When Cd$_3$Sb$_2$I$_6$ (No. 164) is calculated with r²SCAN+rVV10, the unit cell volume (11 atoms) is 394.0 Å³.

When Cs$_2$LiY(BH$_4$)$_6$ (No. 202) is calculated with DFT-r2SCAN, the unit cell volume (136 atoms) is 1367 Å³.

When zirconium orthosilicate (ZrSiO$_4$) (No. 44) is calculated with MACE-MPA-0+D3(BJ) (machine-learned potential), the unit cell volume is 588.1 Å³ and the number of formula units Z is 4.

We ran r²SCAN+rVV10 on Mg$_2$Hg$_2$S$_3$Se (No. 160) and found that its unit cell volume (hexagonal axes, 24 atoms) is 595.4 Å³ and its volume per atom is 24.81 Å³.

When Cs$_2$PtAuF$_6$ (No. 225) is calculated with PW91, the unit cell volume is 744.4 Å³ and the number of formula units Z is 4.

When CdVO$_3$ (No. 63) is calculated with MACE-MPA-0 (machine-learned potential), the unit cell volume (Z = 4) is 341.0 Å³ and the volume per atom is 17.05 Å³.

When Sc$_3$Sn (No. 221) is calculated with vdW-DF2, the unit cell volume is 95.25 Å³ and the number of formula units Z is 1.

We ran DFT-r2SCAN on L12 TmAl$_3$ and found that its unit cell volume (Z = 1) is 74.11 Å³.

When ordered HgSe$_{0.5}$Te$_{0.5}$ (No. 115) is calculated with PET-OMAD-S (machine-learned potential), the unit cell volume (4 atoms) is 126.9 Å³.

We ran r²SCAN+D3(BJ)-ATM on Nb$_2$Te (No. 129) and found that its unit cell volume (Z = 2) is 129.8 Å³.

When manganese aluminum (MnAl) (No. 221) is calculated with DFT (LDA), the unit cell volume (2 atoms) is 23.93 Å³.

We ran DFT-PBEsol on Sc$_2$TiGa (No. 123) and found that its unit cell volume (4 atoms) is 76.31 Å³.

When Co$_5$Cu$_7$ (No. 65) is calculated with DFT-HSE06 (remark: doubtful), the unit cell volume is 292.3 Å³, the number of atoms in the cell is 24 and the volume per atom is 12.18 Å³.

We ran WC on Ba$_2$Cu$_3$S$_5$ (No. 65) and found that its unit cell volume is 469.3 Å³ and its number of atoms in the cell is 20.

When Hf$_2$IrCo$_3$ (No. 166) is calculated with r²SCAN+rVV10 (remark: doubtful: the cells may be in different spin or electronic states, so their differences needn't come from the stated change), the unit cell volume (hexagonal axes, 18 atoms) is 259.7 Å³.

When SrPtPb (P63/mmc) is calculated with MACE-MPA-0 (machine-learned potential), the unit cell volume (Z = 2) is 160.0 Å³.

When Sc$_2$ZrIn (No. 25) is calculated with DFT-r2SCAN, the unit cell volume is 92.63 Å³, the number of atoms in the cell is 4 and the volume per atom is 23.16 Å³.

We ran DFT-PBEsol on RuNi$_4$ (No. 166) and found that its unit cell volume (hexagonal axes) is 167.3 Å³ and its number of formula units Z is 3.

We ran DFT-r2SCAN on La3NiSi3 (Imm2) and found that its unit cell volume (Z = 2) is 330.4 Å³.

When CaMgIn (P4/nmm) is calculated with r²SCAN+SOC, the unit cell volume is 167.2 Å³ and the number of formula units Z is 2.

We ran GFN1-xTB (tight binding) on Ga$_6$P$_5$As (No. 156) and found that its unit cell volume (Z = 1) is 273.1 Å³.

We ran DFT-r2SCAN on Pb12Ti11TcO35F (P1) and found that its unit cell volume is 804.6 Å³ and its number of atoms in the cell is 60.

We ran DFT-r2SCAN on Rb$_2$K$_5$O$_2$Br$_3$ (No. 139) and found that its unit cell volume is 742.8 Å³, its number of atoms in the cell is 24 and its volume per atom is 30.95 Å³.

We ran DFT-r2SCAN on La$_3$NiPt$_8$ (No. 8) and found that its unit cell volume is 462.0 Å³ and its number of formula units Z is 2.